First-principles data

* Ba4Co2Ag2CN (I4/mmm): HISS (remark: doubtful: the cell and its end members may not have kept one structure) mixing energy relative to Ba2CoAgN and Ba2CoAgC in the P4/mmm structure -25.61 meV atom⁻¹